DFT results

YSF [Pnma] | DFT (r2SCAN) | E_hull 30 meV per atom | cohesive energy (E_coh) 5.97 eV/atom | D_calc 3.78 g/cm3; vs measured: YSF (hexagonal β, P63/mmc): density 3.97 g/cm³ (X-ray density)
Na8SiSb4 [Fd-3m, no. 227] | r2SCAN+rVV10 | E_hull 3 meV per atom | cohesive energy (E_coh) 2.40 eV/atom | D_calc 3.07 g/cm3 | ΔEf with SOC -0.477 eV/atom
C4H6ClN3Zn [P21/c, no. 14] | r2SCAN+rVV10 | E_hull 124 meV per atom | cohesive energy (E_coh) 4.44 eV/atom | D_calc 2.00 g/cm3
SrGa3CmO7 [Cmm2, no. 35] | DFT (r2SCAN) | E_hull 3 meV per atom | cohesive energy (E_coh) 5.45 eV/atom | D_calc 6.44 g/cm3 | total magnetization 0.00 μB per formula unit | ΔEf with SOC -2.611 eV/atom
C14H17NO3S [P21] | r2SCAN+rVV10 | E_hull 142 meV per atom | cohesive energy (E_coh) 4.80 eV/atom | D_calc 1.46 g/cm3
GdNaFr2Cl6 [Fm-3m, no. 225] | r2SCAN+rVV10 | E_hull 0.0 meV per atom | D_calc 4.49 g/cm3 | ΔEf with SOC -2.499 eV/atom
UDyCa2O6 [R3, no. 146] | r2SCAN+U (remark: 4f levels left out) | E_hull 2 meV per atom | D_calc 6.53 g/cm3 | total magnetization excluding 4f moments 1 μB per formula unit
Cu2FeO5B [P1, no. 1] | r2SCAN+U | E_hull 30 meV per atom | D_calc 5.11 g/cm3